Q: What does r²SCAN give for HgPbZn<sub>2</sub>Te<sub>4</sub> (mercury lead zinc telluride) in C2/m, no. 12?
A: The mean Pb-site bond distance (CN = 6) is 3.176 Å.